First-principles data

DFT (PBEsol) gives SiGe (P63mc) a unit cell volume of 254.8 Å³ and a number of atoms in the cell of 12.
hybrid DFT (HSE06) gives In4Al3As2P5 (R3m) a unit cell volume (hexagonal axes) of 1013 Å³ and a number of atoms in the cell of 42.
DFT (r2SCAN) predicts that CaZnSe2 (Pnma) has a unit cell volume (Z = 4) of 416.3 Å³.
hybrid DFT (HSE06) predicts that niobium subcarbide (P-3m1) has a unit-cell volume (3 atoms) of 41.70 Å³.
r2SCAN+U predicts that vanadium(IV) oxide (P4/nmm) has a cell volume V (6 atoms) of 63.78 Å³.
DFT (r2SCAN) gives InGaSe3S2 (Cc) a unit cell volume of 745.9 Å³ and a number of formula units Z of 4.
DFT (PBEsol) gives Co3Ni (I4/mmm) a conventional cell volume of 167.6 Å³ and a number of atoms in the cell of 16.
DFT (PBEsol) predicts that WFe2Al (Fm-3m) (remark: not the ground state) has a volume of the conventional unit cell (Z = 4) of 194.1 Å³.
DFT (r2SCAN) gives K2ZnSnO4 (I-4) a cell volume V of 264.0 Å³ and a number of atoms in the cell of 16.
DFT (r2SCAN) predicts that Ni2Zn2H (Cmce) has a cell volume (Z = 4) of 199.4 Å³.
r2SCAN+rVV10 gives TlV3O6(SeO3)2 (P63) a volume of the unit cell of 487.1 Å³ and a number of formula units Z of 2.
DFT (r2SCAN) predicts that Li4SeS (I41/amd) has a cell volume of 397.9 Å³ and a number of formula units Z of 4.
DFT (PBEsol) predicts that CeNi2Ge2 (I4/mmm) has a unit-cell volume (Z = 2) of 160.8 Å³.
DFT (r2SCAN) predicts that D022 HfAl3 (I4/mmm) has a conventional cell volume of 136.2 Å³ and a number of atoms in the cell of 8.
DFT (r2SCAN) predicts that HgCd3S3Te (P3m1) has a unit cell volume (8 atoms) of 223.3 Å³.
DFT (PBE) gives TiCo4Al8 (I4/mmm) a volume of the unit cell (Z = 2) of 355.8 Å³.
DFT (r2SCAN) predicts that Cu2GeS2Te (Imm2) has a unit cell volume (12 atoms) of 250.3 Å³.
optB86b-vdW predicts that Zr3Al (Pm-3m) has a cell volume (4 atoms) of 82.44 Å³.
rev-vdW-DF2 gives Ta5S2 (I4/mmm) a conventional cell volume of 236.6 Å³ and a number of formula units Z of 2.
DFT (r2SCAN) predicts that CsGaO2 (Cm) has a unit-cell volume of 2769 Å³ and a number of atoms in the cell of 128.
PBE+U gives Ba2CoO3 (C2/c) a unit cell volume of 850.1 Å³ and a number of formula units Z of 8.
PET-OMat-S (machine-learned potential) predicts that ReWCr10 (C2/m) has a cell volume V of 296.2 Å³ and a number of formula units Z of 2.
DFT (r2SCAN) predicts that Mn3BeSe4 (P-43m) (remark: not the ground state) has a unit-cell volume of 187.7 Å³ and a number of formula units Z of 1.
MACE-MPA-0 (machine-learned potential) predicts that Pt3Pd (P63/mmc) has a unit-cell volume of 125.5 Å³, a number of formula units Z of 2 and a volume per atom of 15.69 Å³.
MACE-MPA-0+D3(BJ) (machine-learned potential) predicts that BiTaC2 (R3m) (remark: doubtful: it relaxed to a cell whose proportions differ from the given one's by over 8%) has a cell volume (hexagonal axes, 12 atoms) of 205.4 Å³.
DFT (r2SCAN) predicts that WPd2Pt2 (C2/m) has a volume of the unit cell (10 atoms) of 150.0 Å³.
DFT (r2SCAN) predicts that CaTaWC (C2/m) has a unit cell volume (Z = 24) of 1970 Å³ and a volume per atom of 20.52 Å³.
SevenNet-0 (machine-learned potential) predicts that MoSi2-type Au2Al (I4/mmm) has a cell volume of 101.5 Å³ and a number of formula units Z of 2.
r2SCAN+rVV10 gives 4H-indium(III) nitride (P63mc) a unit-cell volume of 123.8 Å³, a number of formula units Z of 4 and a volume per atom of 15.48 Å³.
r2SCAN+rVV10 gives Nd3AgSiS7 (P63) a unit cell volume (24 atoms) of 524.2 Å³.
DFT (PBEsol) gives yellow-phase caesium lead iodide a unit cell volume of 876.2 Å³ and a number of atoms in the cell of 20.
r2SCAN+D4 predicts that molybdenum(IV) telluride (P3m1) has a unit-cell volume of 317.9 Å³ and a number of formula units Z of 4.